{"compound": "cubic double perovskite FeAgCs2Br6", "method": "r2SCAN+U", "total spin moment [μB/formula unit]": 0.00}
{"compound": "LuLi3I6", "space_group": "C2, no. 5", "method": "DFT (r2SCAN)", "magnetic moment [μB/formula unit]": 0.00}
{"compound": "SnTi9O20", "space_group": "C2/m, no. 12", "method": "DFT (r2SCAN)", "magnetic moment [μB/formula unit]": 0.00}
{"compound": "monoclinic WCoSr2O6", "method": "r2SCAN+U", "total magnetic moment [μB/formula unit]": 0.00}
{"compound": "NiV2Si", "space_group": "P4_2/mmc, no. 131", "method": "DFT (r2SCAN)", "total magnetic moment per formula unit [μB]": 0.31}
{"compound": "ZnAgMg", "space_group": "Imma, no. 74", "method": "DFT-PBEsol", "total magnetic moment [μB/formula unit]": 0.00}
{"compound": "pyrochlore Lu2Ge2O7", "space_group": "Fd-3m, no. 227", "method": "hybrid DFT (HSE06)", "magnetic moment [μB per formula unit]": 0.00}
{"compound": "InAlTe3", "space_group": "Cc", "method": "r2SCAN+rVV10", "net moment [μB/formula unit]": 0.00}
{"compound": "Rh2MgCu3O6", "space_group": "C2/m, no. 12", "method": "DFT (r2SCAN)", "remark": "the magnetic order is undecided", "net moment [μB/formula unit]": 0.69}
{"compound": "PbMn2BaGe", "space_group": "Cmcm, no. 63", "method": "hybrid DFT (HSE06)", "remark": "not the ground state", "total magnetic moment [μB/formula unit]": 8.55}
{"compound": "Ga2RuNp", "space_group": "Cmcm, no. 63", "method": "DFT (r2SCAN)", "remark": "the magnetic order is undecided", "net moment [μB/formula unit]": 3.6}
{"compound": "AuAgTiHf", "space_group": "P4mm, no. 99", "method": "DFT (r2SCAN)", "net moment [μB/formula unit]": 0.00}
{"compound": "InMnSiO5", "space_group": "Pnnm, no. 58", "method": "r2SCAN+U", "total magnetic moment [μB/formula unit]": 0.00}
{"compound": "Ga2Si2O7", "space_group": "P21/c", "method": "hybrid DFT (HSE06)", "total magnetic moment [μB/formula unit]": 0.00}
{"compound": "BeNiP", "space_group": "Pnma, no. 62", "method": "DFT (r2SCAN)", "magnetic moment [μB/formula unit]": 0.00}
{"compound": "MoTlLiO4", "space_group": "Cm, no. 8", "method": "DFT (r2SCAN)", "net moment [μB per formula unit]": 0.00}
{"compound": "NiAg", "space_group": "Cmmm", "method": "DFT-PBEsol", "total magnetic moment [μB per formula unit]": 0.17}
{"compound": "GaMn3", "space_group": "Pm-3n, no. 223", "method": "revPBE", "remark": "another spin order may be lower", "net moment [μB/formula unit]": 2.53}
{"compound": "GaV3", "space_group": "P6_3/mmc, no. 194", "method": "DFT-PBE", "remark": "another spin order may be lower", "net magnetic moment [μB per formula unit]": 1.24}
{"compound": "La6CoTl2", "space_group": "Amm2", "method": "r2SCAN+rVV10", "total magnetic moment per formula unit [μB]": 0.00}
{"compound": "tetragonal Ruddlesden–Popper Mn2Ca3O7", "method": "r2SCAN+U", "net magnetic moment [μB/formula unit]": 0.00}
{"compound": "BaHfN2", "space_group": "P4/nmm", "method": "DFT (r2SCAN)", "total magnetic moment [μB/formula unit]": 0.00}
{"compound": "Tc2Ti2Sr3O11", "space_group": "Cmm2, no. 35", "method": "r2SCAN+U", "total magnetic moment per formula unit [μB]": 0.00}
{"compound": "MgCuO2", "space_group": "Pmma, no. 51", "method": "r2SCAN+U", "net moment [μB per formula unit]": 0.00}